glassy Al-Ge-Si-Ga-O (cation ratio Al:Ge:Si:Ga = 43:42:10:5) by r²SCAN+rVV10 (remark: a learned potential made the glass) => harmonic lattice specific heat C_V at 500 K 0.755 J/(g K), harmonic lattice specific heat C_V at 600 K 0.792 J/(g K)
amorphous Ta50Ti35Pb15 oxide by r²SCAN+rVV10 (remark: a learned potential made the glass) => harmonic lattice specific heat C_V at 500 K 0.397 J/(g K), harmonic lattice specific heat C_V at 600 K 0.411 J/(g K)
glassy C:H (26 at.% H, 1.792 g/cm3) by r²SCAN+rVV10 (remark: a learned potential made the glass) => harmonic lattice specific heat C_V at 500 K 1.51 J/(g K), harmonic lattice specific heat C_V at 600 K 1.72 J/(g K)
glassy Si32.5B3.6O51.1N12.8 by r²SCAN+rVV10 (remark: a learned potential made the glass) => harmonic lattice specific heat C_V at 500 K 0.985 J/(g K), harmonic lattice specific heat C_V at 600 K 1.06 J/(g K)
amorphous Zr50B31Al19 by DFT (r2SCAN) (remark: a learned potential made the glass) => harmonic lattice specific heat C_V at 500 K 0.428 J/(g K), harmonic lattice specific heat C_V at 600 K 0.437 J/(g K)
glassy Zn-Sn-In-W-O (cation ratio Zn:Sn:In:W = 36:31:20:13) by r²SCAN+rVV10 (remark: a learned potential made the glass) => harmonic lattice specific heat C_V at 100 K 0.174 J/(g K), harmonic lattice specific heat C_V at 150 K 0.250 J/(g K), harmonic lattice specific heat C_V at 200 K 0.308 J/(g K), harmonic lattice specific heat C_V at 250 K 0.351 J/(g K), harmonic lattice specific heat C_V at 300 K 0.382 J/(g K), harmonic lattice specific heat C_V at 400 K 0.423 J/(g K)
glassy Ge-Se-Te-P (31 at.% Se, 19 at.% Te and 8 at.% P, balance Ge) by r²SCAN+rVV10 (remark: a learned potential made the glass) => harmonic lattice specific heat C_V at 100 K 0.213 J/(g K), harmonic lattice specific heat C_V at 150 K 0.253 J/(g K), harmonic lattice specific heat C_V at 200 K 0.273 J/(g K), harmonic lattice specific heat C_V at 250 K 0.283 J/(g K), harmonic lattice specific heat C_V at 300 K 0.290 J/(g K), harmonic lattice specific heat C_V at 400 K 0.296 J/(g K)
amorphous Sn74Si10Al9W7 oxide by r²SCAN+rVV10 (remark: a learned potential made the glass) => harmonic lattice specific heat C_V at 100 K 0.162 J/(g K), harmonic lattice specific heat C_V at 150 K 0.243 J/(g K), harmonic lattice specific heat C_V at 200 K 0.307 J/(g K), harmonic lattice specific heat C_V at 250 K 0.357 J/(g K), harmonic lattice specific heat C_V at 300 K 0.395 J/(g K), harmonic lattice specific heat C_V at 400 K 0.445 J/(g K)
amorphous Ge50Si11Se39 by r²SCAN+rVV10 (remark: a learned potential made the glass) => harmonic lattice specific heat C_V at 100 K 0.224 J/(g K), harmonic lattice specific heat C_V at 150 K 0.277 J/(g K), harmonic lattice specific heat C_V at 200 K 0.304 J/(g K), harmonic lattice specific heat C_V at 250 K 0.320 J/(g K), harmonic lattice specific heat C_V at 300 K 0.330 J/(g K), harmonic lattice specific heat C_V at 400 K 0.340 J/(g K)
amorphous In38Ga33Zn29 oxide by r²SCAN+rVV10 (remark: a learned potential made the glass) => harmonic lattice specific heat C_V at 500 K 0.496 J/(g K), harmonic lattice specific heat C_V at 600 K 0.510 J/(g K)
melt-quenched amorphous Fe-Si-B-Nb (13 at.% Si, 9 at.% B and 2 at.% Nb, balance Fe) by DFT (r2SCAN) (remark: a learned potential made the glass) => harmonic lattice specific heat C_V at 500 K 0.484 J/(g K), harmonic lattice specific heat C_V at 600 K 0.491 J/(g K)
amorphous In55Sn45 oxide by r²SCAN+rVV10 (remark: a learned potential made the glass) => harmonic lattice specific heat C_V at 500 K 0.425 J/(g K), harmonic lattice specific heat C_V at 600 K 0.438 J/(g K)
amorphous Si55Ge45 oxide by r²SCAN+rVV10 (remark: a learned potential made the glass; the cells have voids) => harmonic lattice specific heat C_V at 100 K 0.240 J/(g K), harmonic lattice specific heat C_V at 150 K 0.358 J/(g K), harmonic lattice specific heat C_V at 200 K 0.453 J/(g K), harmonic lattice specific heat C_V at 250 K 0.532 J/(g K), harmonic lattice specific heat C_V at 300 K 0.597 J/(g K), harmonic lattice specific heat C_V at 400 K 0.694 J/(g K)
glassy C:H (47 at.% H, 1.506 g/cm3) by r²SCAN+rVV10 (remark: a learned potential made the glass) => harmonic lattice specific heat C_V at 100 K 0.330 J/(g K), harmonic lattice specific heat C_V at 150 K 0.529 J/(g K), harmonic lattice specific heat C_V at 200 K 0.723 J/(g K), harmonic lattice specific heat C_V at 250 K 0.921 J/(g K), harmonic lattice specific heat C_V at 300 K 1.12 J/(g K), harmonic lattice specific heat C_V at 400 K 1.50 J/(g K)
glassy Sn-Al-Ga-O (cation ratio Sn:Al:Ga = 59:25:16) by r²SCAN+rVV10 (remark: a learned potential made the glass) => harmonic lattice specific heat C_V at 100 K 0.165 J/(g K), harmonic lattice specific heat C_V at 150 K 0.257 J/(g K), harmonic lattice specific heat C_V at 200 K 0.332 J/(g K), harmonic lattice specific heat C_V at 250 K 0.390 J/(g K), harmonic lattice specific heat C_V at 300 K 0.434 J/(g K), harmonic lattice specific heat C_V at 400 K 0.491 J/(g K)
glassy Hf-Al-Ti-O (cation ratio Hf:Al:Ti = 59:30:11) by r²SCAN+rVV10 (remark: a learned potential made the glass) => harmonic lattice specific heat C_V at 100 K 0.132 J/(g K), harmonic lattice specific heat C_V at 150 K 0.204 J/(g K), harmonic lattice specific heat C_V at 200 K 0.264 J/(g K), harmonic lattice specific heat C_V at 250 K 0.311 J/(g K), harmonic lattice specific heat C_V at 300 K 0.346 J/(g K), harmonic lattice specific heat C_V at 400 K 0.392 J/(g K)